r2SCAN+SOC run on orthorhombic WRu₂Pt intermetallic in #63 finished: unit-cell volume (16 atoms) = 229.2 Å³
r2SCAN+rVV10 run on cubic LaNi₄Pb intermetallic in #216 finished: unit cell volume (Z = 4) = 371.8 Å³
HSE06 run on Mg3Ca in I4/mmm finished: cell volume V (Z = 4) = 438.4 Å³
r²SCAN run on monoclinic Mg₄SnBi intermetallic in #12 finished: unit cell volume = 328.3 Å³, number of formula units Z = 2, volume per atom = 27.36 Å³
r2SCAN+D3(BJ) run on trigonal calcium vanadium iodide Ca₂VI₆ in #162 finished: volume of the conventional unit cell (9 atoms) = 340.9 Å³, volume per atom = 37.87 Å³
r²SCAN run on tetragonal Cu₄InAu₃Sn₄ intermetallic in #121 finished: volume of the unit cell = 468.9 Å³, number of formula units Z = 2
RPBE run on monoclinic Ga₂BaSi₂O₈ in #15 finished: volume of the conventional unit cell = 1639 Å³, number of atoms in the cell = 104
HSE06 run on orthorhombic Be₅C₂N₆ in #21 finished: volume of the unit cell (26 atoms) = 158.9 Å³
r2SCAN+rVV10 run on rhombohedral strontium iron fluoride SrFeF₆ in #148 finished: unit cell volume (hexagonal axes) = 332.2 Å³, number of formula units Z = 3
SevenNet-0 (machine-learned potential) run on tetragonal Y₃Pd₂Mg intermetallic in #123 finished: volume of the conventional unit cell = 142.2 Å³, number of atoms in the cell = 6
PET-OMAD-S (machine-learned potential) run on tetragonal gallium indium nitride Ga₂InN₃ in #139 finished: cell volume (Z = 2) = 127.5 Å³
r²SCAN run on monoclinic Sc₂Y₂BCl₅ in #12 finished: conventional cell volume = 463.4 Å³, number of formula units Z = 2, volume per atom = 23.17 Å³
SG4 run on tetragonal RuPtAl₂ intermetallic in #123 finished: volume of the unit cell = 54.03 Å³, number of formula units Z = 1
rev-vdW-DF2 run on trigonal Mo₄Se₃Te₅ in #156 finished: volume of the conventional unit cell = 281.7 Å³, number of atoms in the cell = 12
r²SCAN run on cubic yttrium sesquioxide in #206 finished: unit cell volume = 1195 Å³, number of formula units Z = 16
r²SCAN run on tetragonal yttrium zinc silicide Y₃Zn₂Si in #123 finished: cell volume (6 atoms) = 133.7 Å³
r2SCAN+rVV10 run on Th3Se2S4 in P3m1 finished: volume of the conventional unit cell (Z = 1) = 277.7 Å³, volume per atom = 30.85 Å³
MACE-MPA-0 (machine-learned potential) run on tetragonal Ta₃Ni₄ intermetallic in #139 finished: cell volume = 196.2 Å³, number of atoms in the cell = 14, volume per atom = 14.01 Å³
r2SCAN+rVV10 run on trigonal SnZnSeTe in #156 finished: conventional cell volume = 234.2 Å³, number of formula units Z = 2, volume per atom = 29.27 Å³
r²SCAN run on cubic scandium magnesium nitride Sc₃MgN in #221 finished: unit cell volume = 91.85 Å³, number of atoms in the cell = 5
SevenNet-l3i5 (machine-learned potential) run on tetragonal lutetium tantalum niobium oxide Lu₂TaNbO₈ in #82 finished: volume of the unit cell = 290.3 Å³, number of atoms in the cell = 24, volume per atom = 12.09 Å³
PBEsol run on tetragonal VTeF₂ in #123 (remark: not the ground state) finished: unit cell volume (4 atoms) = 76.54 Å³, volume per atom = 19.13 Å³
HSE06 run on rhombohedral manganese ruthenium oxide MnRuO₃ in #148 finished: unit cell volume (hexagonal axes) = 329.1 Å³, number of formula units Z = 6
r2SCAN+rVV10 run on rhombohedral platinum telluride Pt₃₃Te₃₁ in #160 finished: conventional cell volume (hexagonal axes, 192 atoms) = 4318 Å³, volume per atom = 22.49 Å³